First-principles data

Within r2SCAN, monoclinic barium pyroborate in #14 is found to have an E_hull of 4 meV/atom, a cohesive energy per atom of 6.38 eV/atom and a D_calc of 4.38 g/cm^3.
tetragonal GaNi2Mg in #123 was studied in r2SCAN, where its volume equals 12.6 Å³ per atom.
orthorhombic Co3Mn2Si in #65 was studied in SevenNet-0 (machine-learned potential), where its heat of formation equals -0.27 eV/atom.
tetragonal GaCoTeO6 in #102 was studied in r2SCAN+U, where its modulus of rigidity (G) equals 125 GPa, its tensile modulus equals 317 GPa, its Poisson ratio (ν) equals 0.27, its D_calc equals 6.52 g/cm^3, its modulus of hydrostatic compression equals 225 GPa and its universal anisotropic index equals 1.4.